Computed values

WMoCo5Ir [Amm2] was studied in DFT-r2SCAN, where its unit-cell volume equals 192.8 Å³ and its number of atoms in the cell equals 16.

Within r2SCAN+D4, KV4O10 [Cmcm] is found to have a unit cell volume of 785.4 Å³, a number of atoms in the cell of 60 and a volume per atom of 13.09 Å³.

Within PET-OMat-S (machine-learned potential), HgS (mercury sulfide) [P3m1] is found to have a unit cell volume of 431.9 Å³, a number of atoms in the cell of 16 and a volume per atom of 26.99 Å³.

tetragonal silver indium sulfide was studied in TM, where its volume of the conventional unit cell equals 388.3 Å³, its number of atoms in the cell equals 16 and its volume per atom equals 24.27 Å³.

Nd3Sc2Ga3O12 [Ia-3d] was studied in DFT-r2SCAN, where its volume of the conventional unit cell equals 2062 Å³, its number of formula units Z equals 8 and its volume per atom equals 12.89 Å³.

Cs2S (cesium sulfide) [Fm-3m] was studied in DFT-r2SCAN, where its conventional cell volume (Z = 4) equals 543.4 Å³.

Within rev-vdW-DF2, InSb3S2Te4 [Pm] is found to have a unit cell volume of 298.7 Å³ and a number of atoms in the cell of 10.

Cs3KAg2P2 [Pm] was studied in DFT (LDA), where its volume of the conventional unit cell equals 243.0 Å³ and its number of formula units Z equals 1.

Pb4Se3S [Pm-3m] was studied in DFT (LDA), where its unit cell volume equals 211.5 Å³, its number of formula units Z equals 1 and its volume per atom equals 26.44 Å³.

Within r2SCAN+rVV10, Tl3SiTe3 [P-1] is found to have a volume of the conventional unit cell of 938.8 Å³ and a number of atoms in the cell of 28.

B2NP [P3m1] was studied in WC, where its volume of the unit cell (Z = 1) equals 35.29 Å³.

Within r2SCAN+D3(BJ), Zn3SiSe [P3m1] is found to have a unit cell volume (5 atoms) of 97.59 Å³.

Ti2TaNbC4 [P2/m] was studied in DFT-HSE06, where its cell volume V (8 atoms) equals 84.08 Å³.

Within PBE+U, Eu3Hf2S7 [Cccm] is found to have a cell volume of 1211 Å³ and a number of formula units Z of 4.

Within MS1, CdZn3O4 [P-4m2] is found to have a unit-cell volume of 104.9 Å³ and a number of formula units Z of 1.

Within SevenNet-l3i5 (machine-learned potential), NbAs2 (niobium diarsenide) [I4/mmm] (remark: doubtful: it relaxed to a cell whose proportions differ from the given one's by over 8%) is found to have a cell volume V of 109.1 Å³ and a number of atoms in the cell of 6.